At the DFT-r2SCAN level, CaY₈ in No. 139 shows a magnetic moment of 0.00 μB/formula unit.
At the DFT-PBE level, Li₂MgSn₂ in No. 139 shows a total magnetic moment per formula unit of 0.00 μB.
At the r2SCAN+U level, CsCrBr2Cl in Cc shows a magnetic moment of 0.00 μB per formula unit.
At the DFT-r2SCAN level, FeNiPtV in No. 119 shows a magnetic moment per formula unit of 1.51 μB.
At the DFT-PBE level, CoFe₃Ni₄Pt₄ in No. 25 (remark: another spin order may be lower) shows a total magnetic moment of 15.05 μB per formula unit.
At the DFT-PBE level, orthorhombic HoO₃Rh (remark: 4f moments left out) shows a magnetic moment of 0.00 μB per formula unit.
According to DFT-PBE, Eu3Ga5 in Cmcm has a total spin moment per formula unit of 20.83 μB.
According to r2SCAN+D4, Ta2S in P4/nmm has a total magnetic moment of 0.00 μB/formula unit.
At the DFT-PBEsol level, Cr3Pt12Al in P4/mmm shows a magnetic moment of 7.72 μB per formula unit.
At the r2SCAN+rVV10 level, Lu2CdIn4Sn in I4/mmm shows a total magnetic moment of 0.00 μB per formula unit.
At the DFT-r2SCAN level, rhodium vanadate (RhVO₄) in No. 113 shows a total spin moment of 0.00 μB/formula unit.
According to r2SCAN+U, CrLiO₄Pd in No. 74 has a total magnetic moment of 0.00 μB/formula unit.